DFT (r2SCAN) run on tetragonal AgHgF4 (I4/mcm, #140) finished: Ag phonon band center = 147 cm-1, Hg phonon band center = 92 cm-1, F phonon band center = 249 cm-1
r2SCAN with HSE06 band edges run on Sr6Y2Al4O15 (C2), Zr on Y's site, in the growth that favours it most (remark: further charges may be stable) finished: formation energy E_f of the defect with charge +1 for a Fermi level at the top of the valence band = -3.81 eV, formation energy E_f of the defect with charge -1 for a Fermi level at the top of the valence band = 7.01 eV